First-principles data

- MgPtCuGa in F-43m: r²SCAN elastic constant (C11) 145 GPa, elastic constant (C12) 129 GPa, elastic constant (C44) 72.6 GPa
- MnFe6Al5 in Cmmm: r²SCAN elastic constant (C11) 236 GPa, elastic constant (C12) -51.2 GPa, elastic constant (C13) 93.3 GPa, elastic constant (C22) 233 GPa, elastic constant (C23) 115 GPa, elastic constant (C33) 196 GPa
- BaMgCoF6 in C2/c, No. 15: r2SCAN+U elastic constant (C11) 102 GPa, elastic constant (C12) 57.0 GPa, elastic constant (C13) 49.4 GPa, elastic constant (C22) 104 GPa, elastic constant (C23) 49.6 GPa, elastic constant (C33) 83.9 GPa
- CaSn3Se4 in Pm, No. 6: r2SCAN+rVV10 elastic constant (C11) 61.8 GPa, elastic constant (C12) 40.3 GPa, elastic constant (C13) 15.8 GPa, elastic constant (C22) 83.0 GPa, elastic constant (C23) 12.4 GPa, elastic constant (C33) 83.1 GPa
- Ca8CuSn2 in C2/m, No. 12: r²SCAN elastic constant (C44) 24.5 GPa, elastic constant (C55) 11.5 GPa, elastic constant (C66) 29.6 GPa, elastic constant (C15) -7.1 GPa, elastic constant (C25) 3.3 GPa, elastic constant (C35) -3.2 GPa
- Sr3In4Sn2 in C2/m, No. 12: r²SCAN elastic constant (C11) 62.3 GPa, elastic constant (C12) 29.7 GPa, elastic constant (C13) 11.7 GPa, elastic constant (C22) 80.5 GPa, elastic constant (C23) 24.1 GPa, elastic constant (C33) 77.6 GPa
- Mg13Ag2 in P-1, No. 2: r²SCAN elastic constant (C44) 19.7 GPa, elastic constant (C55) 21.3 GPa, elastic constant (C66) 32.2 GPa, elastic constant (C14) 0.7 GPa, elastic constant (C15) -20.3 GPa, elastic constant (C16) 4.2 GPa
- ZrNiAl2 in Cmcm: r²SCAN elastic constant (C11) 248 GPa, elastic constant (C12) 59.4 GPa, elastic constant (C13) 126 GPa, elastic constant (C22) 258 GPa, elastic constant (C23) 86.2 GPa, elastic constant (C33) 199 GPa
- AgSCN in C2/c: r²SCAN elastic constant (C44) 10.5 GPa, elastic constant (C55) 14.0 GPa, elastic constant (C66) 15.5 GPa, elastic constant (C15) 12.8 GPa, elastic constant (C25) 9.1 GPa, elastic constant (C35) 7.3 GPa
- Nb4GaC3 in P63/mmc: r²SCAN elastic constant (C11) 442 GPa, elastic constant (C12) 135 GPa, elastic constant (C13) 145 GPa, elastic constant (C33) 358 GPa, elastic constant (C44) 165 GPa
- Cu2Ru3O8 in C2/m, No. 12: r²SCAN elastic constant (C11) 172 GPa, elastic constant (C12) 83.6 GPa, elastic constant (C13) 131 GPa, elastic constant (C22) 369 GPa, elastic constant (C23) 113 GPa, elastic constant (C33) 292 GPa
- Hf2TiZn3 in P4/mmm, No. 123: r²SCAN elastic constant (C11) 158 GPa, elastic constant (C12) 107 GPa, elastic constant (C13) 108 GPa, elastic constant (C33) 160 GPa, elastic constant (C44) 92.9 GPa, elastic constant (C66) 94.3 GPa
- BaAu2SiSe3S in P1, No. 1: r2SCAN+rVV10 elastic constant (C44) 8.2 GPa, elastic constant (C55) 16.0 GPa, elastic constant (C66) 15.6 GPa, elastic constant (C14) -6.9 GPa, elastic constant (C15) 0.0 GPa, elastic constant (C16) 0.4 GPa
- Hf3Ti3CoTe2 in P-62m, No. 189: r²SCAN elastic constant (C11) 221 GPa, elastic constant (C12) 104 GPa, elastic constant (C13) 74.1 GPa, elastic constant (C33) 208 GPa, elastic constant (C44) 70.9 GPa
- Sr3Ni4As4 in Immm: r²SCAN elastic constant (C11) 175 GPa, elastic constant (C12) 37.2 GPa, elastic constant (C13) 66.1 GPa, elastic constant (C22) 123 GPa, elastic constant (C23) 53.4 GPa, elastic constant (C33) 116 GPa
- attakolite (CaMnAl4SiO3(PO4)3(OH)5): r2SCAN+U elastic constant (C46) 18.7 GPa